First-principles data

We ran r²SCAN+rVV10 and r²SCAN on BiNSr4Te (I4mm) and found that its elastic stiffness C11 is 83.1 GPa, its elastic stiffness C12 is 14.4 GPa, its elastic stiffness C13 is 28.1 GPa, its elastic stiffness C33 is 69.5 GPa, its elastic stiffness C44 is 20.2 GPa and its elastic stiffness C66 is 31.5 GPa.
We ran r²SCAN + spin-orbit coupling on 1T-platinum disulfide (remark: The undoped crystal's own electrons and holes change the coefficient by 10 μV/K or more up to 10¹⁸ per cm³ at 600 K and up to 10¹⁹ at 900 K, and the second set's often at heavier doping and lower temperature too. Those values, of which some even have their sign reversed, hang on the gap, and on giving electrons and holes the same relaxation time. r2SCAN usually makes a gap too narrow. HSE06 gives these bands a gap of 1.29 eV) and found that its intrinsic Seebeck coefficient at 600 K is -258 uV/K and its intrinsic Seebeck coefficient at 900 K is -174 uV/K.
We ran PBEsol on BaRh2GeAs (I4mm) (+3% biaxial strain in the (001) plane) and found that its lowest q = 0 optical phonon frequency ν_opt (minus sign if imaginary) is 81.95 cm^-1.
When the (100) surface of Nb4W5 (I4/mmm) (19.2 Å film) is calculated with HISS, the electronic density of states near the Fermi level (within about 0.2 eV) is 0.523 states/eV per atom.
We ran r2SCAN on Pd2PtBi4 (R-3m) and found that its shear modulus is 19.2 GPa, its tensile modulus is 54.0 GPa, its transverse contraction ratio is 0.40, its density is 12.1 g/cm³, its inverse volume compressibility is 94.1 GPa and its elastic anisotropy index Aᵁ is 0.62.
When titanium-site antimony (SbTi) in NASICON-type BaO24P6Ti4 is calculated with the study of a defect (r²SCAN, along one configuration coordinate), the defect luminescence FWHM at 300 K is 0.76 eV and the HR factor of the defect is 8.0.
We ran HSE06 + spin-orbit coupling on Ca2SnTe3 (Immm) and found that its Seebeck coefficient S (undoped, DOS scattering, 900 K) is -563 uV/K.
When Pb2S2SnTe (P-3m1) is calculated with r2SCAN, the theoretical smallest direct gap is 0.439 eV.
When R-3m RbPrSe2(10-14) on Fd-3m Ge(100) is calculated with r²SCAN+rVV10, the separation work is 0.778 J/m², the smallest cross-interface atomic separation is 2.54 angstrom and the interface dipole is -1.28 eV.
We ran SG4 on CoGa4IrSc2 (Amm2) and found that its theoretical electronic band gap is 0.00 eV.
When As2TiY (R-3m) is calculated with r2SCAN, the L* value is 71, the CIE 1976 a* coordinate is -2, the color parameter b* is -2 and the C* value in CIELAB color space is 3.
Measurements on CuInSe2 (I-42d) find a cohesive energy of 3.239 eV per atom (mass spectrometry). Measurements on CuInSe2 (tetragonal, I-42d) find a density of 5.78 g/cm³. When CuInSe2 (I-42m) is calculated with r²SCAN+rVV10, the ΔE_hull is 92 meV/atom, the cohesive energy per atom is 3.49 eV per atom and the density is 5.45 g/cm³.
We ran r2SCAN on NiPt2 (Pm) and found that its saturation magnetisation μ_0M_s is 0.44 T and its electron spin polarisation at ε_F is -47 %.
When KRbSe (F-43m) is calculated with PBEsol, the enthalpy of formation is -1.06 eV per atom.
When BiBr6CuRb (P1) is calculated with r²SCAN+U+rVV10, the principal EFG component V_zz at the Rb site is -1.16 ×10²¹ V/m², the η_Q(Rb) is 0.70, the Rb quadrupolar coupling constant C_Q (absolute value) is 3.73 MHz, the highest-frequency Rb NQR line is 2.01 MHz, the principal EFG component V_zz at the Bi site is -16.2 ×10²¹ V/m² and the η_Q(Bi) is 0.98.
When the carbon–lithium complex (C_{O}–Li_{i}) in quartz (silica) (P3_221) is calculated with HSE06, the binding energy (E_F = E_v + E_g/2, energy cost of separating the pair) is 0.49 eV and the binding energy (neutral defects, energy cost of separating the pair) is 4.03 eV.
We ran r²SCAN+rVV10 on C5H6O7U (P2_1) and found that its theoretical E_g^dir (with SOC) is 2.42 eV.
When BCaF5 (C2/c) is calculated with r2SCAN, the avg. Bader charge (Ca) is 1.72 e, the avg. Bader charge (B) is 2.53 e and the avg. Bader charge (F) is -0.85 e.
We ran r²SCAN+U on Ac2CeO6Y (P2_1/c) and found that its spin splitting between the valence band edges is 3.12 eV and its opposite-spin conduction band edge above the CBM is 0.03 eV.
When cubic perovskite NbO3Sr (double counting: following, bands: pbesol, kelvin: 600) is calculated with PBEsol+DMFT at 600 K, paramagnetic, the E_g (DMFT, paramagnetic) is 0.0 eV, the m*/m_band (DMFT) is 1.23, the linear specific-heat coefficient γ (DMFT, per f.u.) is 4.2 mJ/(mol K²), the maximum single-axis long-lived local moment of the paramagnetic phase from DMFT is 0.16 μB and the max. local √⟨m_z²⟩ (DMFT) is 1.49 μB.
When Rb vacancy in Rb2Ag4S3 (C2/m) (site 4i at 0.17 0 0.34, in the growth that favours it most) is calculated with r²SCAN with HSE06 band edges, the formation energy (E_F = E_g/2) is 0.50 eV.
When Lu3Fe6Ge2SiC3 (Cmcm) is calculated with r2SCAN, the density is 8.81 g/cm³, the energy above the convex hull of competing phases is 16 meV/atom, the cohesive energy per atom is 5.47 eV per atom and the DOS at E_F is 0.27 per eV per atom.
We ran r2SCAN on IrNTi3 (Cmcm) (remark: metallic, and in good metals electrons carry most of the heat) and found that its ratio of bulk modulus to shear modulus is 1.92, its longitudinal sound velocity is 6.53 km/s, its transverse sound velocity is 3.62 km/s, its v_m is 4.03 km/s, its Debye temperature (Θ_D) is 505 K and its κ_min is 1.4 W/(m·K).
When CsNaSr2Cl6 (R3) is calculated with r²SCAN+rVV10, the n(Cs 5p) per atom summed over filled states is 6.0, the DOS-weighted average of E − E_VBM over occupied Cs 5p states is -5.82 eV, the n(Cl 3p) per atom summed over filled states is 5.8 and the DOS-weighted average of E − E_VBM over occupied Cl 3p states is -0.81 eV.